DFT results

WMo<sub>4</sub>Cr (P4/mmm) / DFT (r2SCAN) / theoretical E<sub>gap</sub>: 0.0 eV
KAgTlAlS4 (I-4) / HSEsol / theoretical E<sub>gap</sub>: 2.1 eV
chalcopyrite AgGaS<sub>2</sub> (110) surface (I-42d), 4.0 Å film / DFT (r2SCAN) / theoretical E<sub>gap</sub>: 2.9 eV [measured: bulk AgGaS2 (I-42d): band gap 2.75 eV (298 K)]
ZrNi<sub>6</sub>Si<sub>4</sub> (P-6m2) / DFT (r2SCAN) / theoretical E<sub>gap</sub>: 0.0 eV